DFT (LDA) predicts that AuNbZr2 (space group P4_2/mmc, No. 131) has an E_form of -0.32 eV/atom.
optB88-vdW predicts that a neutral missing tantalum atom in a sheet of S2Ta (36-atom cell) has a workfunction of 5.40 eV.
DFT-PBE gives AsO14P3Si2 (space group P1, No. 1) an orientationally averaged effective hole mass (harmonic average) of 2.486 m_0.
r2SCAN+rVV10 predicts that I10PtY6 (space group P-1, No. 2) has an E_form of -1.52 eV/atom.
DFT-r2SCAN gives TiTaAl2 (space group P4/mmm) an E_form of -0.37 eV/atom.
DFT-r2SCAN gives BiLuO6W (space group Cc, No. 9) a high-frequency dielectric constant ε_∞ (r2SCAN) of 4.93.
DFT-r2SCAN gives F9LuMnZr (space group P3m1, No. 156) a ρ_calc of 3.75 g/cm³, a formation energy ΔE_cp relative to the most competing phases of 55 meV per atom and a cohesive energy of the solid of 5.58 eV/atom.
DFT-r2SCAN gives YAl3C (space group Cmcm) an average volume per atom of 17.2 Å3/atom.
the learned potential PET-MAD, at its own relaxed structure and not DFT's predicts that LiBaPo3 (space group C2/c) has a volume V after geometry optimisation with a machine-learned force field of 39.74 Å3/atom and a formation energy ΔE_f with structures relaxed and evaluated by a machine-learned interatomic potential of -0.981 eV/atom.
SCAN predicts that cubic AsB (space group F-43m, No. 216) (-1.5% biaxial strain in the (001) plane) has an orientationally averaged effective hole mass (harmonic average) of 0.227 m_0, an E_strain of 6.580 meV per atom and an average in-plane normal stress (+ tensile, − compressive) of -5.252 GPa.
DFT-r2SCAN predicts that ScFe4Si2 (space group Pnnm) has an average volume per atom of 13.2 Å3/atom.
DFT-r2SCAN predicts that CuLi5N2 (space group P6/mmm, No. 191) has a ρ_calc of 2.43 g/cm³ and a cohesive energy of the solid of 3.09 eV/atom.
DFT-r2SCAN gives Sc3Ir (space group Pnma) a net magnetization of 0.00 μB per atom.
DFT-r2SCAN predicts that ordered Ta0.5Nb0.5P (space group P4/mmm, No. 123) has an electronic DOS in a window of about ±0.2 eV centered on the Fermi energy of 0.676 states/eV per atom, a Drude plasma energy ħω_p averaged over directions of 8.102 eV, a Drude plasma frequency for light polarized in the basal plane of 8.182 eV, a free-carrier plasma energy in the c direction of 7.941 eV, a (ρλ)_avg over directions of 5.883 10⁻¹⁶ Ω m² and an ab-plane ρ × λ of 5.805 10⁻¹⁶ Ω m².
r2SCAN+U gives AgF6V (space group P4_2/mcm, No. 132) an E_form of -2.45 eV/atom.
DD-r2SCANH with spin-orbit coupling predicts that AlRbSiTe4 (space group P4/nbm, No. 125) has an E_g^dir − E_g (DD-r2SCANH) of 0.00 eV.
DFT-r2SCAN predicts that LiN2O6Rb (space group Cm, No. 8) has an average volume per atom of 14.0 Å3/atom.
DFT-PBEsol predicts that TiGeO4 (space group Cmmm) (+1% biaxial strain in the (010) plane) has a cell length a of 6.463 Å, a unit cell dimension b of 6.412 Å, a cell length c of 2.925 Å, a ρ_calc of 5.054 g/cm³, a ⟨d_NN⟩ of 1.925 Å and a minimum distance from O to its nearest neighbors of 1.905 Å.
PET-OMat-S (machine-learned potential) predicts that ordered Sc0.5In0.5N (space group P3m1, No. 156) (remark: doubtful) has a mean phonon thermal conductivity κ_ph at a temperature of 300 K of 38.83 W m⁻¹ K⁻¹, a lattice thermal conductivity perpendicular to the c axis at 300 K of 48.05 W m⁻¹ K⁻¹, a lattice thermal conductivity κ_L along c at 300 K of 20.40 W m⁻¹ K⁻¹ and a mean κ_lat of the monoisotopic crystal at T = 300 K of 38.95 W m⁻¹ K⁻¹.
r2SCAN, of the electrons alone gives BaF3Li (space group Pm-3m, No. 221) a n of 1.582 and an optical anisotropy Δn of 0.000. Measurements on it find a refractive index of 1.544 (at 632.8 nm).
r2SCAN, of the electrons alone, at long wavelengths gives CuNa2P (space group Cmcm, No. 63) a n of 2.960 and an optical anisotropy Δn of 1.119.
the Bethe-Salpeter equation (on r2SCAN's bands) predicts that BBaO3Zn (space group R-3m, No. 166) has a S_1 exciton binding energy (BSE) of 0.844 eV, an E(first bright exciton) − E(S_1) of 0.000 meV, an energy spacing from the lowest singlet exciton (S_1) to the first nondark one of 0.000 meV, a total oscillator strength of the lowest bright exciton of 2.73 per nm³, a first bright exciton's oscillator strength in its most strongly absorbed polarisation of 4.1 per nm³ and a singlet–triplet energy gap ΔE_ST of 596.2 meV.
DFT-HSE06 gives BiF6Li3 (space group Fm-3m, No. 225) a high-frequency dielectric constant of 3.08, a frequency of the lowest Γ-point optical mode of -229 cm^-1 and a highest optical phonon frequency for q → 0 including the nonanalytic term of 654 cm^-1.
DFT-r2SCAN predicts that HIrSc (space group Pmma, No. 51) has a ρ_calc of 10.99 g/cm³ and a total density of states (TDOS) at E_F of 0.28 per eV per atom.